First-principles data

* tetragonal CsReO4 (I41/amd): r2SCAN density ρ 4.93 g/cc, energy above the convex hull of competing phases 10 meV per atom, cohesive energy 5.26 eV per atom [experiment: CsReO4 (orthorhombic H0_4, Pnma): density = 4.99 g/cm³]